Simulation summary

CuHg2BSe4 (space group I-4); HSE06 hybrid DFT; theoretical lowest direct bandgap 0.75 eV; theoretical band-gap energy (incl. SOC) 0.66 eV
In4Se3S (space group P2/m), sheet, 1 layer; r²SCAN+D3(BJ); cleavage energy Ecl 0.26 J/m2
SrTh2BiSb2 (space group P-3m1); r²SCAN+rVV10; bulk modulus 59 GPa
In9Pd4Sc11 (space group Cmmm); r2SCAN meta-GGA; Sc 3d partial density of states at the Fermi level per eV per Sc atom 0.63; Pd 4d partial density of states at the Fermi level per eV per Pd atom 0.098; In 5s partial density of states at the Fermi level per eV per In atom 0.026; In 5p partial density of states at the Fermi level per eV per In atom 0.21
Lu15ScO24 (space group C2); r2SCAN meta-GGA; average ħω_LO 70 meV
MgZr3C2 (space group P63/mmc); r2SCAN meta-GGA; formation enthalpy -0.76 eV atom⁻¹
Mn5Ru6Si (space group Immm); r2SCAN meta-GGA; resistivity–mean free path product along the worst axis 32.4 ×10⁻¹⁶ Ω m²
Cl2CrH4O2 (space group C2/m), spins parallel; DFT (PBEsol); net spin moment 0.44 μ_B/atom
Ni4PdPt3 (space group P4/mmm); r2SCAN meta-GGA; formation enthalpy -0.09 eV atom⁻¹
Cu2SbY2 (space group P4/mbm); r2SCAN meta-GGA; per-atom electron population of the occupied Sb(5p) states 3.9; centre of gravity of the occupied Sb 5p states with respect to the Fermi energy -3.29 eV
chalcopyrite AGSe; r²SCAN+SOC (remark: The undoped crystal's own electrons and holes change the coefficient by 10 μV/K or more up to 10¹⁸ per cm³ at 900 K, and the second set's often at heavier doping and lower temperature too. Those values hang on the gap, and on giving electrons and holes the same relaxation time. r2SCAN usually makes a gap too narrow. HSE06 gives these bands a gap of 1.37 eV); Seebeck coefficient at zero doping and T = 600 K -505 μV/K; Seebeck coefficient at zero doping and T = 900 K -354 μV/K
Be4CdSSe4 (space group R3m); r2SCAN meta-GGA; direction-averaged hole mass mh (harmonic mean) 0.547 m_0
Ga6MoTi (space group P4/mmm); r2SCAN meta-GGA; per-atom electron population of the occupied Ga(4p) states 2.1; centre of gravity of the occupied Ga 4p states with respect to the Fermi energy -4.64 eV
CsHgGeSe3 (space group C2/m); r²SCAN+rVV10; m* of holes at 7° from the normal to (100) 1.1 m_0; b-axis hole mass mh,b 1.4 m_0; valence-band hole effective mass at an angle of 7° to c 5.6 m_0
a-SiMgLiOx (Si:Mg:Li = 50:40:10); r²SCAN+rVV10 (remark: a learned potential made the glass); isochoric specific heat capacity from harmonic phonons at 100 K 0.287 J g⁻¹ K⁻¹; isochoric specific heat capacity from harmonic phonons at 150 K 0.467 J g⁻¹ K⁻¹; isochoric specific heat capacity from harmonic phonons at 200 K 0.616 J g⁻¹ K⁻¹; isochoric specific heat capacity from harmonic phonons at 250 K 0.735 J g⁻¹ K⁻¹; isochoric specific heat capacity from harmonic phonons at room temperature 0.829 J g⁻¹ K⁻¹; isochoric specific heat capacity from harmonic phonons at 400 K 0.966 J g⁻¹ K⁻¹
Heusler AlNi2Sc; r²SCAN+rVV10; bulk modulus 148 GPa
θ-aluminum oxide (space group C2/m), Al monovacancy, site 4i at 0.09 0 0.3, in the growth that favours it most; r²SCAN with HSE06 band edges; defect formation energy of the +3 charge state for EF at the valence band edge 4.24 eV; defect formation energy of the +1 charge state for EF at the valence band edge 5.39 eV; defect formation energy of the -2 charge state for EF at the valence band edge 8.88 eV; defect formation energy of the -3 charge state for EF at the valence band edge 11.70 eV
CaIn5Pd (space group P4/mmm); r2SCAN meta-GGA; Im ε_inter at ħω = 0.5 eV 70; Im ε_inter at ħω = 0.75 eV 56; Im ε_inter at ħω = 1 eV 52; Im ε_inter at ħω = 1.25 eV 40; Im ε_inter at ħω = 1.5 eV 37; Im ε_inter at ħω = 2 eV 22
Hg2Pt3S6Sn (space group P-3m1); r2SCAN meta-GGA; formation enthalpy -0.48 eV atom⁻¹
AsBi2PY4 (space group P2/m); r²SCAN+rVV10; nearest-neighbour bond length d(Y–P) 2.89 angstrom; nearest-neighbour bond length d(Y–As) 2.92 angstrom; nearest-neighbour bond length d(Y–Bi) 3.10 angstrom
Bi2O4Sr (space group C2/m); r2SCAN meta-GGA; min. optical phonon freq. at Γ (imag. as negative) 61.62 cm-1; relative permittivity εr (electronic contribution, averaged over directions) 4.437; zero-frequency electronic refractive index (directional average) 2.106
Ti7VN8 (space group Fm-3m), dilute Sc solute; r2SCAN meta-GGA (remark: it replaces Ti; with a chemical potential of -2.86 eV for the replaced atom); E_sol relative to the pure solute element -3.25 eV
In2N4ScY (space group Pmm2), -2% uniaxial strain along [001]; PBEsol on HSE06 bands+SOC; directionally averaged electron mobility at room temperature 488.1 cm²/(V s); electron mobility parallel to the applied stress at room temperature 647.2 cm²/(V s); mean electron mobility transverse to the applied stress at room temperature 408.6 cm²/(V s)
HfCu3S4 (space group P-43m); HSE06 hybrid DFT; min. optical phonon freq. at Γ (imag. as negative) 56.63 cm-1